{"formula": "Sr8Bi5I", "sg": "I-4, #82", "xc": "r2SCAN+rVV10", "bulk modulus [GPa]": 31}
{"formula": "La2Ir4InSn3", "sg": "P-4m2, #115", "xc": "r²SCAN", "bulk modulus [GPa]": 134}
{"formula": "TaCu", "sg": "P21/m", "xc": "PET-OMat-S (machine-learned potential)", "bulk modulus [GPa]": 173}
{"formula": "Zr4SiC2S", "sg": "P-6m2", "xc": "PET-OMat-S (machine-learned potential)", "bulk modulus [GPa]": 151}
{"formula": "SnAg2SbBi2", "sg": "Cm, #8", "xc": "PET-MAD-S 1.6 (machine-learned potential)", "remark": "doubtful: it relaxed to a cell whose proportions differ from the given one's by over 8%", "bulk modulus [GPa]": 63}
{"formula": "BeSiO3", "sg": "Cc, #9", "xc": "r²SCAN", "bulk modulus [GPa]": 97}
{"formula": "Ni3AuAl2", "sg": "P4/mmm", "xc": "r²SCAN", "bulk modulus [GPa]": 180}
{"formula": "brownmillerite-type Sr2Co2O5", "sg": "Ima2, #46", "xc": "PBE0", "bulk modulus [GPa]": 105}
{"formula": "TaMoB", "sg": "Cmcm, #63", "xc": "PET-OMat-S (machine-learned potential)", "bulk modulus [GPa]": 264}
{"formula": "Co2NiGe2", "sg": "R3m, #160", "xc": "PBEsol", "bulk modulus [GPa]": 187}
{"formula": "MgRh2IrC", "sg": "P4/mmm, #123", "xc": "r²SCAN", "bulk modulus [GPa]": 232}
{"formula": "Ta7Fe6", "sg": "R-3m", "xc": "r²SCAN", "bulk modulus [GPa]": 202}
{"formula": "Cr2Pt8P", "sg": "P4/mmm, #123", "xc": "r²SCAN", "bulk modulus [GPa]": 234}
{"formula": "SmPtSn", "sg": "P-62m, #189", "xc": "r²SCAN", "bulk modulus [GPa]": 115}
{"formula": "Mo3RhN", "sg": "Pm-3m, #221", "xc": "r²SCAN", "bulk modulus [GPa]": 298}
{"formula": "Li4AgCl5", "sg": "R3m, #160", "xc": "PET-OMat-S (machine-learned potential)", "bulk modulus [GPa]": 25}
{"formula": "ThZrSe6", "sg": "Pm", "xc": "r2SCAN+rVV10", "bulk modulus [GPa]": 34}
{"formula": "Ga3SiTe2", "sg": "R3m, #160", "xc": "r2SCAN+D4", "bulk modulus [GPa]": 34}
{"formula": "ScIr4Sn6", "sg": "I-42m, #121", "xc": "r²SCAN", "bulk modulus [GPa]": 140}
{"formula": "Au4InP10", "sg": "R3m, #160", "xc": "r²SCAN", "bulk modulus [GPa]": 92}
{"formula": "Ti6Sn7O26", "sg": "P2_1/c, #14", "xc": "r²SCAN", "bulk modulus [GPa]": 209}
{"formula": "Ti3VC3", "sg": "Cmcm", "xc": "MACE-MPA-0 (machine-learned potential)", "bulk modulus [GPa]": 228}
{"formula": "TaCu4Au", "sg": "F-43m", "xc": "r²SCAN", "bulk modulus [GPa]": 198}
{"formula": "Nb3PtN", "sg": "Pmmm, #47", "xc": "PBEsol", "bulk modulus [GPa]": 222}